Crystal, Space group, Theory, Result
La2AsTe, "C2/m, No. 12", PET-MAD-S 1.6 (machine-learned potential), volume 31.8 Å³ per atom
La2As4O9, P-1, DFT (r2SCAN), distance to the next valence band 0.09 eV